1. interface between Y5Si3 and 6H-SiC(0001): r2SCAN with HSE06 band edges (remark: this method failed its lab check) n-type Schottky barrier 0.85 eV, p-type Schottky barrier 2.06 eV
2. MgCd4Se5 [I-4]: r2SCAN+rVV10 and r2SCAN average ħω_LO 27 meV